{"formula": "iron dititanate", "sg": "C2/c, No. 15", "xc": "r²SCAN", "bulk modulus K [GPa]": 188}
{"formula": "ZrTeS", "sg": "P3m1, No. 156", "xc": "r²SCAN+rVV10", "bulk modulus K [GPa]": 31}
{"formula": "Mn₄MgSm₃Si₄", "sg": "P4mm, No. 99", "xc": "r²SCAN", "bulk modulus K [GPa]": 76}
{"formula": "arsenic pentasulfide", "sg": "Fdd2, No. 43", "xc": "r²SCAN+rVV10", "bulk modulus K [GPa]": 11}